Simulation summary

Sc3Pt2Zn in P4/mmm / MS1 / volume per atom 17.9 Å³/atom
M-type LuTaO$_{4}$, biaxially strained by +0.5% in the (001) plane / HSE06 / conduction-band effective mass 1.43 m₀
orthorhombic Ca$_{2}$HfO$_{4}$ in Pbam, no. 55, vanadium-on-Hf substitution / r²SCAN with HSE06 band edges / zero-phonon line for electron capture in charge state +1 3.28 eV / d$_{FC}$ (electron capture, initial charge state +1) 1.22 eV / ⟨ħω⟩ (e⁻ capture, initial q = +1) 70 meV / Huang–Rhys factor (lower bound) for electron capture in the +1 charge state 17.5 / classical barrier for electron capture by multiphonon emission at a center of charge +1 0.87 eV / luminescence band maximum for radiative capture of an electron by the defect with charge +1 2.06 eV
MgNiSi2O6 in C2/c, at 600 K / r²SCAN+U / wavenumber below which modes carry 50% of the heat in a polycrystal with 100 nm grains 121 cm-1 / wavenumber below which modes carry 90% of the heat in a polycrystal with 100 nm grains 382 cm-1
InGa3N4 in Cm, interstitial N / r²SCAN with HSE06 band edges / emission FWHM at room temperature for hole capture in charge state 0 0.63 eV
orthorhombic Li$_{2}$VO$_{2}$(PO$_{4}$) in Pna2$_{1}$, no. 33 / r2SCAN (remark: signs depend on the cell's orientation) / piezoelectric constant d15 1.5 pC/N / piezoelectric constant d24 10.6 pC/N / piezoelectric constant d31 1.1 pC/N / piezoelectric constant d32 2.0 pC/N / piezoelectric constant d33 -0.5 pC/N
amorphous As29S71 / r²SCAN with HSE06's shift (remark: a learned potential made the glass; this method failed a lab check: Tauc gap, between like materials) / theoretical Tauc optical gap 2.203 eV
cubic Y$_{2}$CuZn in Fm-3m, no. 225 / r2SCAN (remark: metallic, and in good metals electrons carry most of the heat) / B/G 2.03 / longitudinal sound velocity v$_{L}$ 4.42 km/s / transverse wave speed c$_{T}$ 2.41 km/s / mean sound velocity v$_{m}$ 2.69 km/s / Debye temperature 287 K / minimal lattice thermal conductivity (k$_{min}$) 0.66 W/m-K